First-principles data

We ran r2SCAN on barium nitride (No. 12) and found that its cell volume (Z = 6) is 863.3 Å³ and its volume per atom is 28.78 Å³. When SnPdLa (No. 189) is calculated with r2SCAN, the unit-cell volume is 216.4 Å³, the number of atoms in the cell is 9 and the volume per atom is 24.04 Å³. We ran r2SCAN on CuNiAs2 (No. 164) and found that its unit cell volume is 60.10 Å³ and its number of formula units Z is 1. When Cu2RhSc (No. 143) is calculated with r2SCAN, the unit cell volume (76 atoms) is 1071 Å³. When Cu2HfS3 (P21/m) is calculated with PET-MAD-S 1.6+D3(BJ) (machine-learned potential), the conventional cell volume is 222.3 Å³, the number of atoms in the cell is 12 and the volume per atom is 18.52 Å³. We ran PET-OMat-S+D3(BJ) (machine-learned potential) on CuTe2I (No. 14) (remark: doubtful: it relaxed to a cell whose proportions differ from the given one's by over 8%) and found that its volume of the unit cell (16 atoms) is 466.4 Å³. We ran r2SCAN on Rh7Ru (No. 225) and found that its conventional cell volume (Z = 4) is 438.1 Å³. We ran r2SCAN+rVV10 on Cu3NaS (No. 129) and found that its conventional cell volume (Z = 2) is 141.3 Å³.